Computed values

With r²SCAN+D3(BJ), we obtain for monoclinic Se<sub>2</sub>S (C2, monoclinic) a lattice constant c of 4.808 Å, a density of 4.006 g/cc, a mean distance to the closest neighbouring atom of 2.227 Å, a β angle of the conventional unit cell of 90.63 degrees, a shortest Se–neighbor distance in the first coordination shell of 2.227 Å and a distance from Se to its farthest first-shell neighbor of 2.383 Å. Calculations on Si5GeSn4 (R3m) (+0.5% biaxial strain in the (10-10) plane) with r²SCAN yield a lattice constant c of 51.48 Å, a density of 4.368 g/cc, a mean distance to the closest neighbouring atom of 2.456 Å, a shortest Sn–neighbor distance in the first coordination shell of 2.581 Å, a distance from Sn to its farthest first-shell neighbor of 2.845 Å and an out-of-plane strain ε<sub>⊥</sub> for the (10-10) orientation of -0.273 %.